Calculated properties

With HSE06, we obtain for Na2MgSnBr6 (R3) a calculated band gap of 3.88 eV.

Calculations on mobile electrons in Hg2Cr2O8·H2O (C2/c) with r2SCAN with spin–orbit coupling yield a Seebeck coefficient at 300 K (doping 1e+18 per cm³) of -722 μV/K, a Seebeck coefficient at 300 K (doping 1e+19 per cm³) of -524 μV/K, a Seebeck coefficient at 300 K (doping 1e+20 per cm³) of -326 μV/K and a Seebeck coefficient at 300 K (doping 1e+21 per cm³) of -128 μV/K.

Calculations on the (010) surface plane of HfPdSi2 (Pmc21) (slab thickness = 13.9 Å) with r2SCAN yield a surface energy of 2.56 J/m2.

With HSE06, we obtain for a nitrogen-on-oxygen substitution in pyrite-type tin dioxide (remark: further charges may be stable) a transition level above valence band (+3/+1) of 1.25 eV, a transition level below conduction band (+3/+1) of 1.32 eV, a transition level above valence band (+1/0) of 1.91 eV, a transition level below conduction band (+1/0) of 0.66 eV, a transition level above valence band (0/-1) of 2.52 eV and a transition level below conduction band (0/-1) of 0.05 eV.

Calculations on K2NaFeO3 (Cmme) with r2SCAN+U yield a mean Bader basin volume (K) of 19.9 Å³, a mean Bader basin volume (Na) of 8.9 Å³, a mean Bader basin volume (Fe) of 9.8 Å³ and a mean Bader basin volume (O) of 18.5 Å³.

Calculations on Ti3PtO (I4/mcm) with r2SCAN yield a sizes of spin moments (with spin-orbit coupling, Ti) of 0.21 μB and a net spin moment (with spin-orbit coupling) of 1.00 μB per formula unit.

With HSE06+BSE, we obtain for CsHF (C2/m) (+0.75% axial strain in the [100] direction) a binding energy of the lowest direct exciton of 1.323 eV, an energy of the lowest bright exciton of 6.008 eV and a refractive index at 589 nm with excitons of 1.564.

With r2SCAN, we obtain for Ag3SnGe4P6 (Fmm2) a density of 5.35 g/cm³, an energy above competing phases of 0 meV/atom and a cohesive energy of 3.47 eV/atom.

With r2SCAN+rVV10, we obtain for Fm-3m La(100)/P-1 HfZrO4(001) [baddeleyite (001)] a shortest distance across of 2.41 Å and an interface dipole of -0.93 eV.

Calculations on Y2PtO5 (P21/c) with r2SCAN yield a volume of 12.6 Å³/atom.

With r2SCAN, we obtain for ZrSbSe (Immm) an interband ε2 (0.5 eV) of 33, an interband ε2 (0.75 eV) of 13, an interband ε2 (1 eV) of 11, an interband ε2 (1.25 eV) of 12, an interband ε2 (1.5 eV) of 20 and an interband ε2 (2 eV) of 15.

With r2SCAN+U, we obtain for Ti4V(PO4)6 (R-3) a bulk modulus of 118 GPa.